DFT results

- Mg9Ni6Ga4O21 (space group P1): hybrid DFT (HSE06) (remark: the magnetic order is undecided) magnetic moment 0.00 μB/atom